SnSi5GeC5 (space group Pm) by PET-MAD-S 1.6 (machine-learned potential) → volume of the unit cell 151.8 Å³, number of atoms in the cell 12
PtGeSTe (space group R3m) by WC → unit cell volume (hexagonal axes) 236.3 Å³, number of atoms in the cell 12
MoTaC2 (space group No. 160) by PBEsol → unit cell volume (hexagonal axes) 127.7 Å³, number of atoms in the cell 12
Cu2Sb-type Mn2Sb by revPBE+D3 → cell volume (Z = 2) 93.48 Å³
LaCaSe2 (space group No. 123) by MACE-MPA-0 (machine-learned potential) → unit-cell volume (Z = 1) 109.9 Å³
Zr3Sc2N4 (space group No. 164) by r²SCAN → unit cell volume (Z = 1) 120.6 Å³, volume per atom 13.40 Å³
AuUC2 (space group No. 129) by HSE06 (remark: doubtful) → cell volume (Z = 2) 127.7 Å³
Bi4Ga3InS4 (space group No. 1) by r²SCAN+D3(BJ) → unit-cell volume 334.3 Å³, number of atoms in the cell 12, volume per atom 27.86 Å³
InLa3C (space group No. 221) by PBE → unit cell volume 144.9 Å³, number of atoms in the cell 5
AlSiP (space group No. 156) by r²SCAN → cell volume (6 atoms) 122.8 Å³
alpha-Sn2Pd by r²SCAN → volume of the conventional unit cell (Z = 16) 1055 Å³
Mo5Ti2Nb (space group No. 139) by r²SCAN+SOC → unit cell volume (Z = 2) 253.8 Å³